First-principles data

Task: estimate the MACE-MPA-0+D3(BJ) (machine-learned potential) result for a sheet of WMoSe4 [C2/m] (1 layer).
Answer: cleavage energy 0.5 J/m2

Q: What does r2SCAN+D3(BJ) give for a 2D form of In2SeS [#160] (1 layer)?
A: The cleavage energy is 0.3 J/m2.

Q: What does LDA give for a 2D form of 1T-hafnium disulphide (4 layers)?
A: The cleavage energy is 0.3 J/m2.

Task: estimate the LDA result for a 2D form of 3R-niobium diselenide (1 layer).
Answer: cleavage energy 0.3 J/m2

Q: What does r2SCAN+D3(BJ) give for a 2D form of SbGaSe2Te [#160] (3 layers) (remark: doubtful: it includes the strain energy of another functional's geometry)?
A: The cleavage energy is 0.4 J/m2.

Task: estimate the MACE-MPA-0+D3(BJ) (machine-learned potential) result for a sheet of WSSe [P-3m1] (3 layers).
Answer: cleavage energy 0.6 J/m2

Q: What does PBE+D3(BJ) give for a sheet of CrMn2O6 [Cmce] (1 layer)?
A: The cleavage energy is 0.3 J/m2.

Task: estimate the optB88-vdW result for a 2D form of ScSbSTe2 [#160] (2 layers).
Answer: cleavage energy 0.7 J/m2